compound  symmetry  functional  result
intermetallic Sc4RhPd5  C2/m, no. 12  DFT-r2SCAN  EFG tensor eigenvalue V_zz for Rh -12.0 ×10²¹ V/m²; EFG asymmetry parameter η at the Rh site 0.96
SbSc4Te3  I4/mmm, no. 139  DFT-r2SCAN  T_c (μ* = 0.10) 0.60 K; T_c (μ* = 0.16) 0.00 K